Computed values

Task: estimate the r2SCAN result for MgScRhPt (110) [F-43m, no. 216] (6.7 Å thick).
Answer: mean distance to the nearest neighbour 2.684 Å, distance between the film's outermost nuclei 4.859 Å and shortest distance between two atoms 2.614 Å

Q: What does r2SCAN give for the (10-10) surface of SrRh2Zn [R-3m] (7.6 Å film)?
A: The mean distance to the nearest neighbour is 2.567 Å, the distance between the film's outermost nuclei is 6.353 Å and the shortest distance between two atoms is 2.408 Å.

Task: estimate the PBEsol result for CdTe5 [P2/m, no. 10] (using the MnTe5 cell parameters).
Answer: mean distance to the nearest neighbour 2.970 Å and mean distance from the Cd site to its 6 nearest neighbours 2.965 Å

Task: estimate the r2SCAN result for NaInZrSe3 [P2_1/m, no. 11] (using the AgInZrSe3 cell parameters).
Answer: mean distance to the nearest neighbour 2.700 Å and mean distance from the Na site to its 8 nearest neighbours 2.929 Å